DFT results

[WC] cubic Mg3HgO4 in P-43m: unit cell volume = 106.8 Å³, number of atoms in the cell = 8
[r²SCAN] orthorhombic LaScS3 in Pnma: unit cell volume = 457.6 Å³, number of formula units Z = 4
[GGA-PBE] monoclinic Hf2Ni2GeSi3 in Pm: unit cell volume = 123.5 Å³, number of formula units Z = 1
[optB86b-vdW] monoclinic Ag3RuS8 in P21/c: unit cell volume (Z = 2) = 439.2 Å³
[r²SCAN] tetragonal BaPt4Si4 in I4/m: unit cell volume = 332.9 Å³, number of atoms in the cell = 18, volume per atom = 18.49 Å³
[GGA-PBEsol] FeGe2 in I4/mcm: unit cell volume (Z = 4) = 164.9 Å³
[r²SCAN] Gd4O4(BO3)Cl in P21/c: unit cell volume = 760.2 Å³, number of atoms in the cell = 52
[GGA-PBEsol] Co3Ni5 in P2/m: unit cell volume = 83.12 Å³, number of atoms in the cell = 8